Simulation summary

Crystal & Space group & Case & Functional & Remark & Result & measured \\
\hline
Pd4SiP & Pnma & - & r²SCAN & - & average imaginary part of the interband relative permittivity (800–2500 nm) 36 & - \\
tetragonal RbMgBi & P4/nmm & Te_Bi, 1 in every 8 substituted & AM05 & - & substitutional energy -0.36 eV & - \\
CaTi2O4-type magnesium chromite & - & (0 0 1) face, O-terminated, with Cr beneath, from the bulk band edges & HSE & - & surface ionisation energy 6.79 eV & - \\
Ag3SO4F & P-43m & -3% uniaxial strain along [110], other dimensions held & SevenNet-l3i5 (machine-learned potential) & - & lowest zone-center optical phonon frequency (negative if imaginary) 29.56 cm⁻¹ & - \\
Li2Mg2(SO4)3 & Pbcn & C on O's site, site 8d at 0.18 0.17 0.74, in the growth that favours it most & r2SCAN with HSE06 band edges & further charges may be stable & formation energy in the +1 charge state with the Fermi level at the valence band maximum 1.62 eV; formation energy in the 0 charge state with the Fermi level at the valence band maximum 5.18 eV; formation energy in the -1 charge state with the Fermi level at the valence band maximum 9.76 eV; formation energy in the -2 charge state with the Fermi level at the valence band maximum 15.82 eV & - \\
Zr2BrCl3 & P-6m2 & - & r2SCAN+rVV10 & - & computed minimum direct band gap 1.50 eV & - \\
tetragonal CaSc2AlO & P4/mmm & - & r²SCAN & - & ab-plane electron-phonon resistivity at 300 K 30.29 μΩ-cm; c-axis ρ_e-ph at 300 K 37.79 μΩ-cm; electron-phonon coupling parameter 0.242; electron mean free path λ (300 K) 6.881 nm & - \\
tetragonal Cs2Sc2Sb2S & I4/mmm & - & r2SCAN+rVV10 & - & density of electronic states at ε_F 0.27 per eV per atom & - \\
SnZnSe2 & - & atomically thin sheet, +3.6% in-plane biaxial strain & r²SCAN & - & computed minimum direct band gap 1.581 eV & - \\
tetragonal KLi2NbSe4 & I-42m & - & r2SCAN+rVV10 & - & electron effective mass 1.50 m_0 & - \\
Mg4MoRh5 & P4/mmm & - & r²SCAN & - & ⟨q_Bader⟩(Mg) 1.58 e; ⟨q_Bader⟩(Mo) 0.80 e; ⟨q_Bader⟩(Rh) -1.43 e & - \\
tetragonal Hf2NbGe2 & P4/mbm & (1 1 1) face & r2SCAN+rVV10 & - & workfunction 4.30 eV & - \\
tetragonal tristrontium aluminate & I4/mmm & - & GGA-PBEsol & - & computed band gap E_g 2.08 eV & Sr3Al2O6 (Pa-3): band gap 6.3 eV \\
Sr2YCu2GaO7 & Ima2 & at 600 K & r²SCAN & - & cubic force at classical thermal amplitudes (% of harmonic) 26; percent 4-phonon contribution to τ⁻¹ of heat-carrying phonons 15; coherence contribution to lattice thermal conductivity in percent 40 & - \\
tetragonal YZrSn & P4/nmm & - & r²SCAN & - & compression modulus 78 GPa & - \\
monoclinic Na2UTe2O10 & C2/m & p-type transport & r2SCAN with spin–orbit coupling & The holes are so heavy that they may hop rather than move in bands, which the calculation assumes & 600 K Seebeck coefficient when doped to 1e+18 carriers per cubic centimeter 808 μV/K; 600 K Seebeck coefficient when doped to 1e+19 carriers per cubic centimeter 609 μV/K; 600 K Seebeck coefficient when doped to 1e+20 carriers per cubic centimeter 411 μV/K; 600 K Seebeck coefficient when doped to 1e+21 carriers per cubic centimeter 215 μV/K & - \\